DFT results

Calculations on zinc-blende ZnPo with PBEsol+SOC yield a cell volume V of 252.5 Å³ and a number of atoms in the cell of 8. With r2SCAN meta-GGA, we obtain for monoclinic MoAu$_5$ (C2/m) a cell volume V of 207.6 Å³ and a number of formula units Z of 2.